Ti4Pd3Au2 (C2/m) by r2SCAN meta-GGA → ΔH_f -0.53 eV atom⁻¹
ZrRu2Zn (P4/mmm, No. 123) by r2SCAN meta-GGA → ΔH_f -0.34 eV atom⁻¹